Calculated properties

[r2SCAN] C11b NbSi2(102) surface (I4/mmm, #139): surface energy γ = 1.94 J/m^2
[r2SCAN+SOC] Cu4YZn2(101) surface (I4/mmm, #139), slab thickness = 11.6 Å (remark: doubtful: it includes the strain energy of another functional's geometry): surface energy γ = 1.59 J/m^2
[r2SCAN] B2Cu2O6Sr(101) surface (I4/mcm, #140), terminated by O over Cu: surface energy γ = 0.54 J/m^2
[r2SCAN+rVV10] ordered GeSe0.5S0.5(103) surface (P21/m, #11), terminated by Se over S: surface energy γ = 0.36 J/m^2
[r2SCAN] SiC (Pnnm), (010) surface: surface energy γ = 2.34 J/m^2; vs experiment: SiC (hexagonal, P63mc): mean surface energy = 3 J/m²
[r2SCAN] Ir4Tc(301) surface (I4/m, #87): surface energy γ = 3.13 J/m^2
[r2SCAN] OTi3Zn2(100) surface (P4132, #213), terminated by Ti over Zn: surface energy γ = 2.04 J/m^2
[r2SCAN] Ga2NiRu(111) surface (P4/mmm, #123), terminated by Ga2NiRu over Ga2NiRu: surface energy γ = 1.45 J/m^2
[r2SCAN] Ag4Pd5(301) surface (I4/mmm, #139): surface energy γ = 1.26 J/m^2
[r2SCAN] Ba5FO12V3 apatite(0001) surface, terminated by a half layer of Ba over 3 O: surface energy γ = 0.50 J/m^2
[r2SCAN] CoP2(001) surface (P21/c, #14), terminated by P over P and Co: surface energy γ = 1.38 J/m^2
[r2SCAN] AcSn3(0001) surface (P63/mmc, #194): surface energy γ = 0.47 J/m^2